| Compound | Space group | Method | Remark | Net magnetic moment [μB/formula unit] |
|---|---|---|---|---|
| Nd$_4$Ti$_3$O$_{12}$ | #148 | DFT-r2SCAN | 4f moments left out | 0.00 |
| Ni$_2$MnIn | #225 | rVV10 | - | 4.15 |
| W$_2$Cu | #140 | DFT-r2SCAN | - | 0.00 |
| BaSr$_3$Ag$_4$ | #6 | DFT-r2SCAN | - | 0.00 |
| rock-salt strontium sulfide | - | r2SCAN+rVV10 | - | 0.00 |
| NaBa$_4$Be$_2$Ti$_2$B$_6$O$_{18}$Cl$_3$ | #102 | DFT-PBEsol | - | 0.00 |
| arsenic trioxide | #160 | r2SCAN+U | - | 0.00 |
| GaHfTe | P4/nmm | r2SCAN+D4 | - | 0.00 |
| Li$_3$EuMnN$_3$ | #148 | DFT-r2SCAN | - | 7.00 |
| TiSn3O8 | Cmmm | DFT-r2SCAN | - | 0.00 |
| HgHfS$_3$ | #12 | r2SCAN+rVV10 | - | 0.00 |
| CaTi4S8 | C2/m | DFT-r2SCAN | - | 0.08 |
| AgPN2 | I-42d | HSEsol | - | 0.00 |
| β-uranium disilicide | - | DFT-r2SCAN | - | 0.00 |
| LiCuS$_2$ | #66 | DFT-r2SCAN | - | 0.00 |
| Ca4ScV2O9 | Fmm2 | PBE+U | - | 0.00 |